DFT results

CuSnP2 (No. 122) by hybrid DFT (HSE06) -> conventional cell volume (16 atoms) 338.5 Å³
cubic zirconium dioxide (No. 225) by MS2 -> conventional cell volume 130.6 Å³, number of atoms in the cell 12